Computed values

1. CuMnVO4 (010) surface in Cmcm, a half layer of O termination above Cu, V, 2 O, 2 Mn, 2 O, V, Cu and 4 O, from the bulk band edges: r2SCAN+U surface ionization potential (IP) 5.66 eV
2. Fe2Co2NiIrGa2 in P-4m2: r2SCAN meta-GGA shear modulus G 87.3 GPa, Young's modulus E 228 GPa, lateral contraction ratio ν 0.31, mass density 10.5 g/cm³, inverse volume compressibility 197 GPa, Ranganathan–Ostoja-Starzewski anisotropy index 1.8
3. Al5Sb3Te3 in Pmm2, at 300 K: r2SCAN+rVV10 median MFP of heat-carrying phonons 52 nm, median group velocity of heat-carrying phonons 1.7 km/s, median relaxation time of heat-carrying phonons 32 ps
4. SrPtCu2 in R3m: r2SCAN meta-GGA unscreened plasma energy of the conduction electrons 5.02 eV, smallest principal Drude plasma energy ħω_p 3.44 eV, lowest plasmon energy ħω_pl 6.93 eV, plasmonic figure of merit −ε′/ε″ at 633 nm 0.26, solar absorptance at zero transmittance 43 %, visible transmittance T_vis at a film thickness of 10 nm 41 %
5. Hf2TaS3Te3 in P3m1: DFT-LDA (remark: doubtful: it includes the strain energy of another functional's geometry) ΔE_f -1.00 eV/atom
6. GaRhF6 in R-3: r2SCAN meta-GGA high-frequency dielectric constant 2.93, ionic permittivity 2.60, refr. index 1.71, birefringence 0.044, reflectivity below the band gap 0.069, electronic dipole polarizability 8.68 Å³ per formula unit
7. alpha-PbO2-type MgF2, S incorporated on the F sublattice: r2SCAN with HSE06 band edges (remark: further charges may be stable) ZPL energy for hole capture by the -1 charge state 5.74 eV, reorganization energy for hole capture by the q = -1 defect 1.96 eV, average phonon energy for hole capture in charge state -1 49 meV, lower bound to the Huang-Rhys S factor for hole capture at a centre in charge state -1 40.2, classical activation barrier to radiationless hole capture at a centre of charge -1 1.83 eV, emission peak energy for radiative hole capture in charge state -1 3.79 eV
8. NiTi(PO4)2 in P21/m, element: Li: the filling of voids (a learned potential's choice of filling) lithium atoms accommodated per host formula unit 0.5
9. BaGaF5 in C2/c: r2SCAN meta-GGA conduction-band density-of-states effective mass 0.58 m_e, electron effective density of states (Nc) at 300 K 1.1e+19 per cm³, energy separation to the next conduction band 1.96 eV, effective mass (holes) 7.4 m_e, DOS effective mass m*_DOS (holes) 7.5 m_e, effective density of states at the valence band edge at 300 K 5.1e+20 per cm³
10. MgCd3HgO5 in P1: DFT (PBEsol) Debye temperature from elastic constants 214.7 K
11. La2MgTiO6 in P21/c: r2SCAN meta-GGA ΔE_f -3.54 eV/atom
12. Ti4SnS8 in R-3m: r2SCAN meta-GGA density of states at the Fermi energy 0.47 per eV per atom